DFT results

Calculations on CoCu2 (P-3m1) with r2SCAN (remark: doubtful) yield a lowest optical phonon at the zone centre (negative if imaginary) of 67.99 cm⁻¹. With PET-OMAD-S (machine-learned potential), we obtain for Al2Zn2CaSe6 (P1) a lowest optical phonon at the zone centre (negative if imaginary) of 49.24 cm⁻¹. With r2SCAN, we obtain for zinc telluride (P6422) (biaxially strained by +2.4% in the (11-20) plane, cell otherwise fixed) a lowest optical phonon at the zone centre (negative if imaginary) of 51.54 cm⁻¹. Calculations on ZrAg3F7 (Cm) (with the lattice vectors of Ag3TiF7) with PBEsol yield a lowest optical phonon at the zone centre (negative if imaginary) of 28.08 cm⁻¹, a mean electronic relative permittivity of 3.484 and a long-wavelength refractive index (mean over directions) of 1.867.